Q: What does r2SCAN give for Sr$_3$Ag$_3$Al (space group C2/m)?
A: The plasma frequency is 2.72 eV, the rms Fermi velocity is 3.56 ×10⁵ m/s, the resistivity times mean free path is 26.5 ×10⁻¹⁶ Ω m², the lowest plasma frequency is 1.99 eV, the highest plasma frequency is 3.04 eV and the resistivity times mean free path along best axis is 21.8 ×10⁻¹⁶ Ω m².

Q: What does r2SCAN give for SrMo$_6$Se$_4$S$_4$ (space group P1)?
A: The mean Bader charge (Sr) is 1.58 e, the mean Bader charge (Mo) is 0.93 e, the mean Bader charge (Se) is -0.85 e and the mean Bader charge (S) is -0.95 e.

Task: estimate the PBEsol result for Ir$_8$Li$_3$HgGe$_4$ (space group I4/mmm).
Answer: volume 13.7 Å³ per atom

Task: estimate the r2SCAN+rVV10 result for Fr$_2$AgAsBr$_6$ (space group Fm$\bar{3}$m).
Answer: formation energy -1.14 eV per atom

Q: What does HSE06 give for CuZnGe2O6 (space group C2/c)?
A: The theoretical band gap is 3.50 eV.

Task: estimate the r2SCAN result for Au$_2$GaAl$_6$ (space group Immm).
Answer: elastic constant (C44) 77.3 GPa, elastic constant (C55) 38.7 GPa and elastic constant (C66) 77.2 GPa

Task: estimate the r2SCAN result for ordered Hf$_{0.5}$Zr$_{0.5}$Pd$_2$Al (space group P$\bar{6}$m2).
Answer: wavelength (dip in reflectance) 670 nm and reflectance (dip in reflectance) 30 %

Task: estimate the r2SCAN+rVV10 result for Sc$_2$Te$_3$(001) on top of SiSe$_2$(010).
Answer: work of separation 0.21 J/m², shortest distance across 2.92 Å and interface dipole 0.56 eV

Task: estimate the r2SCAN result for Mo$_3$N$_4$ (space group Pbcn).
Answer: formation energy -0.49 eV per atom

Task: estimate the r2SCAN result for Ag3InGa2Se6 (space group I-4).
Answer: formation energy -0.54 eV per atom

Task: estimate the r2SCAN+rVV10 result for C$_{10}$H$_{10}$O$_4$ (space group P$\bar{1}$).
Answer: electrons per atom (filled shells, C 2p) 2.7, band centre from the valence band top (filled shells, C 2p) -4.45 eV, electrons per atom (filled shells, H 1s) 0.7, band centre from the valence band top (filled shells, H 1s) -5.18 eV, electrons per atom (filled shells, O 2p) 4.6 and band centre from the valence band top (filled shells, O 2p) -3.62 eV

Q: What does r2SCAN give for Au3Ge2Sb2 (space group C2/m)?
A: The elastic constant (C46) is 3.1 GPa.

Task: estimate the r2SCAN with HSE06's shift result for amorphous (HfO$_2$)$_{0.458}$(Al$_2$O$_3$)$_{0.205}$(SiO$_2$)$_{0.337}$ (remark: a learned potential made the glass).
Answer: theoretical Tauc gap 5.992 eV and refractive index at 633 nm 1.779

Task: estimate the r2SCAN+rVV10 result for a self-trapped hole in TeSe5 (space group C2) (remark: no self-trapped carrier was found).
Answer: trapping energy 0.00 eV

Task: estimate the HSE06 result for Li$_{Mg}$ in ordered Mg$_{0.125}$Cd$_{0.875}$O (space group P3m1) (remark: further charges may be stable).
Answer: transition level above valence band (+1/-1) 0.35 eV and transition level below conduction band (+1/-1) 1.11 eV

Q: What does PBEsol give for Fe$_{10}$CoPt (space group P$\bar{1}$)?
A: The volume is 11.6 Å³ per atom.

Q: What does HSE06+SOC give for Ag$_2$SnTe$_2$S (space group Cmc2$_1$)?
A: The undoped Seebeck coefficient (c, 300 K) is -681 μV/K, the undoped Seebeck coefficient (c, 600 K) is -327 μV/K and the undoped Seebeck coefficient (c, 900 K) is -212 μV/K.

Q: What does HISS give for Pd$_2$AuZn$_3$ (space group P4/mmm) (under 2.5 GPa pressure)?
A: The lowest optical phonon at the zone centre (negative if imaginary) is 65.47 cm⁻¹.

Task: estimate the r2SCAN+rVV10 result for F-43m NbRuSb(100) on P4/nmm TmOI(001).
Answer: work of separation 0.569 J/m², shortest distance across 2.81 Å and interface dipole 0.330 eV

Q: What does r2SCAN give for CoRh$_2$Se$_2$ (space group Ibam)?
A: The volume is 15.0 Å³ per atom.

Task: estimate the r2SCAN result for Ag2CdSiSe2S2 (space group C2) (remark: signs depend on the cell's orientation).
Answer: Pockels coefficient (r43) 2.28 pm/V, Pockels coefficient (r32) 2.22 pm/V, Pockels coefficient (r52) 2.08 pm/V, Pockels coefficient (r63) 1.83 pm/V, Pockels coefficient (r12) -1.65 pm/V and Pockels coefficient (r41) 1.36 pm/V

Q: What does r2SCAN+U give for LaCe$_2$UO$_8$ (space group Pmmm)?
A: The electron density of states mass is 9.3 m_e, the effective density of conduction states at 300 K is 7.1e+20 per cm³, the distance to the next conduction band of its spin is 0.00 eV, the hole mass is 19 m_e, the hole density of states mass is 11 m_e and the effective density of valence states at 300 K is 9.3e+20 per cm³.

Task: estimate the HSE06 result for Li₂RbSb (space group No. 59).
Answer: theoretical least direct gap 1.41 eV, theoretical band gap with spin-orbit coupling 1.35 eV and theoretical least direct gap with spin-orbit coupling 1.35 eV

Q: What does DD-RSH-CAM give for O vacancy in CaTe3O8 (space group C2/c) (site 8f at 0.1 0.24 0.12) (remark: From another starting structure this defect rearranged the whole cell, so a lower form exists, its energies are upper limits, and its levels may be wrong)?
A: The transition level above valence band (+2/0) is 1.87 eV and the transition level below conduction band (+2/0) is 2.79 eV.

Task: estimate the HSE06 result for Pt3InSb (space group P-6m2).
Answer: volume 19.0 Å³ per atom

Task: estimate the HSE06+SOC result for electrons in TlSbF6 (space group R-3m).
Answer: Seebeck coefficient at 900 K (doping 1e+18 per cm³) -718 μV/K, Seebeck coefficient at 900 K (doping 1e+19 per cm³) -520 μV/K, Seebeck coefficient at 900 K (doping 1e+20 per cm³) -324 μV/K and Seebeck coefficient at 900 K (doping 1e+21 per cm³) -143 μV/K

Task: estimate the r2SCAN+U result for Ca$_2$Co$_3$O$_8$ (space group P$\bar{1}$).
Answer: vibrational free energy (50 K) 76 meV/atom, vibrational free energy (100 K) 76 meV/atom, vibrational free energy (200 K) 70 meV/atom, vibrational free energy (298 K) 58 meV/atom, vibrational free energy (600 K) -14 meV/atom and vibrational free energy (1000 K) -162 meV/atom

Task: estimate the r2SCAN result for InGe3N3 (space group P63mc).
Answer: formation energy 0.06 eV per atom

Task: estimate the r2SCAN result for CaGd$_2$Cu$_2$Al$_7$ (space group R$\bar{3}$m).
Answer: electrons per atom (filled shells, Al 3p) 2.4 and band centre from the Fermi level (filled shells, Al 3p) -3.09 eV

Task: estimate the r2SCAN result for Ag2ScInS4 (space group I-4).
Answer: mean Bader basin volume (Ag) 22.7 Å³, mean Bader basin volume (Sc) 11.9 Å³, mean Bader basin volume (In) 18.8 Å³ and mean Bader basin volume (S) 29.8 Å³

Q: What does HSE06 give for CsCO$_2$N$_4$ (space group P$\bar{1}$)?
A: The theoretical least direct gap is 2.69 eV and the theoretical band gap with spin-orbit coupling is 2.67 eV.

Task: estimate the r2SCAN result for Zr$_3$Ti$_2$Au$_3$ (space group P6$_3$/mcm).
Answer: log moment slope with log volume 0.33 and hydrostatic bulk modulus 139 GPa